Formula & Symmetry & Functional & Result \\
\hline
cubic perovskite CaHfO3 & Pm-3m, cubic & SevenNet-0 (machine-learned potential) & volume of the unit cell (5 atoms) 69.12 Å³ \\
Cu1 Ni2 Ti5 & I4/mmm, tetragonal & r2SCAN+rVV10 & cell volume 226.2 Å³; number of atoms in the cell 16 \\